- orthorhombic K₄Zn₂GeSi in Amm2: r2SCAN energy offset between the first and second valence bands 0.77 eV
- monoclinic AgAlTeSe in Cc: r²SCAN+rVV10 energy offset between the first and second valence bands 0.21 eV
- triclinic C₁₁H₁₂N₂S in P-1: r²SCAN+rVV10 energy offset between the first and second valence bands 0.01 eV
- Ba2HfF8 in Cm: r2SCAN energy offset between the first and second valence bands 0.00 eV
- trigonal LiTl₂RhCl₆ in P-3m1: r²SCAN+rVV10 energy offset between the first and second valence bands 0.00 eV
- rhombohedral Rb₃Dy₃ZrS₈ in R-3m: r²SCAN+rVV10 energy offset between the first and second valence bands 0.00 eV
- cubic Hf₃SiO₈ in P-43m: r2SCAN energy offset between the first and second valence bands 0.00 eV
- monoclinic K₂TeClF₅ in P2₁/c: r2SCAN energy offset between the first and second valence bands 0.00 eV
- trigonal Bi₂Se₂ICl in P3m1: r²SCAN+rVV10 energy offset between the first and second valence bands 0.27 eV
- Ca4GeS5 in I4: r2SCAN energy offset between the first and second valence bands 1.22 eV
- monoclinic Sr₂LaGa₁₁O₂₀ in Cm: r2SCAN energy offset between the first and second valence bands 0.03 eV
- monoclinic C₁₉H₁₃ClO₂ in P2₁: r²SCAN+rVV10 energy offset between the first and second valence bands 0.00 eV